First-principles data

Compound & Symmetry & System & Method & Result \\
\hline
CuRhS2 & R3m & - & DFT (r2SCAN) & elastic constant (C11) 170 GPa; elastic constant (C12) 75.1 GPa; elastic constant (C13) 92.5 GPa; elastic constant (C33) 239 GPa; elastic constant (C44) 42.6 GPa; elastic constant (C14) -1.0 GPa \\
spinel cadmium indate & - & Bi$_{\mathrm{In}}$ center, on 1 of 8 sublattice sites & DFT (r2SCAN) & lattice constant a 9.279 Å; mean distance from the doped site to its 6 nearest neighbours 2.336 Å; change in volume per atom 2.549 % \\
monoclinic copper germanium sulfide & - & - & DFT (r2SCAN) & electronic permittivity by r2SCAN 11.52 \\
Bi$_{3}$SnNa$_{2}$K$_{3}$ & Ibca & - & r2SCAN+rVV10 & energy above hull 0.0 meV/atom; cohesive energy 2.29 eV/atom; density 4.68 g/cm³; formation energy with spin-orbit coupling -0.497 eV/atom \\